Calculated properties

Q: What does r2SCAN+U give for monoclinic Cr₂F₈MoNa (C2/m)?
A: The formation energy is -2.78 eV per atom.

Task: estimate the r2SCAN+U result for NaNiTc2O8 (C2/m).
Answer: formation energy -1.64 eV per atom